DFT results

* SrPdCu2Si [Imm2, No. 44]: r2SCAN meta-GGA ε2 at 3 eV excluding the intraband (Drude) term 7.6, ε2 at 5 eV excluding the intraband (Drude) term 5.8
* SrMgCu2Hg2 [P-3m1, No. 164]: HSE12s calculated band-gap energy 0.00 eV
* Ba4SrTe5 [I4/mmm]: DFT (PBEsol) hole eff. mass (directional harmonic avg.) 0.361 m₀, Voigt–Reuss–Hill shear modulus 18.37 GPa, isotropic Young's modulus in the Voigt–Reuss–Hill (VRH) scheme 46.42 GPa, C11 55.91 GPa, C12 32.76 GPa
* Fe2NiPd9 [P4/mmm, No. 123]: r2SCAN meta-GGA magnetization 0.74 T, degree of spin polarisation at the Fermi energy -62 %
* BaPdAgGe2 [I-4m2]: r2SCAN meta-GGA EFG Vzz (Ba) 0.81 ×10²¹ V/m², asymmetry parameter of the electric field gradient at Ba 0.00, Ba quadrupolar coupling magnitude 4.62 MHz, highest Ba NQR frequency 2.31 MHz, EFG Vzz (Pd) 4.12 ×10²¹ V/m², asymmetry parameter of the electric field gradient at Pd 0.00
* Sb3AlSe2S2Te2 [Cm, No. 8]: rVV10 E_form -0.37 eV per atom
* Fm-3m SrF2(111) on Fm-3m VN(100): r2SCAN+rVV10 (remark: this method missed its lab check) bulk static dielectric constant of the film material along the film normal 6.49, optical permittivity ε_opt of the film material (bulk crystal, along the film normal) 2.18
* Co2NiPt8 [C2/m]: r2SCAN with spin–orbit coupling magnetization due to electron spin 0.57 T
* Pna21 CdP2(100) on P-31m CaSb2O6(10-12): r2SCAN+rVV10 with HSE06 band edges valence-band edge of CdP2 above that of CaSb2O6 3.31 eV, conduction-band edge of CdP2 above that of CaSb2O6 0.626 eV
* FeScTeO6 [P42nm, No. 102]: r2SCAN+U lattice vibrational free energy at 50 K 73 meV/atom, lattice vibrational free energy at 100 K 72 meV/atom, lattice vibrational free energy at 200 K 65 meV/atom, lattice vibrational free energy at 298 K 52 meV/atom, lattice vibrational free energy at 600 K -24 meV/atom, lattice vibrational free energy at 1000 K -180 meV/atom
* NbRh5Zn4 [P4/mmm, No. 123]: r2SCAN meta-GGA bare plasma frequency ωpl 4.22 eV, Fermi-surface rms average of vF 4.03 ×10⁵ m/s, interconnect figure of merit ρλ 12.4 ×10⁻¹⁶ Ω m², minimum unscreened plasma frequency 3.50 eV, maximum plasma frequency 4.54 eV, figure of merit ρλ along the optimal transport axis 10.5 ×10⁻¹⁶ Ω m²
* a-Se0.5As0.21Sb0.16Te0.13: r2SCAN+rVV10 (remark: a learned potential made the glass) average Born effective charge of As 1.68 e, average Born effective charge of Sb 3.06 e, average Born effective charge of Se -1.61 e, average Born effective charge of Te -0.32 e
* Mg3Zn3S2Se4 [Cm], +1% uniaxial strain along [010]: revPBE0 calculated Eg^dir 3.787 eV
* La2CrO6 [C2/c, No. 15]: r2SCAN meta-GGA second-order elastic constant C46 -3.2 GPa
* crystalline Pd3Ir/a-Al2O3 gate stack, with 4.5 interfacial O atoms per nm²: r2SCAN meta-GGA (remark: a learned potential made the glass) vacuum work function of the electrode cleaved from the insulator 6.024 eV, work of adhesion Wad for rigid separation 1.542 J/m^2
* Mn5Fe [Cmmm], (131) surface: r2SCAN meta-GGA surface energy γ 1.86 J/m^2